Simulation summary

| Crystal | Space group | Case | Method | Remark | Result |
|---|---|---|---|---|---|
| tetragonal LiY2Si2 | P4/mbm | - | DFT (r2SCAN) | - | mean atomic volume 21.6 Å³ per atom |
| tetragonal CaLa2AlO | P4/mmm | - | hybrid DFT (HSE06) | - | density of states within about 0.2 eV of the Fermi energy 0.387 states/eV per atom; Voigt–Reuss–Hill shear modulus 42.75 GPa; modulus of elasticity (Hill average) 105.4 GPa; elastic constant C11 133.2 GPa; elastic constant C12 29.50 GPa; elastic constant C13 41.76 GPa |
| monoclinic C13H12N4O2 | P2_1/m | - | r2SCAN+rVV10 | - | ΔE(VB1–VB2) 0.20 eV |
| In5As3S3 | Pm | Sn substituting for In (next to 4 As), 1 in 15 | DFT (LDA) | doubtful: it includes the strain energy of another functional's geometry | ΔE_sub 0.91 eV |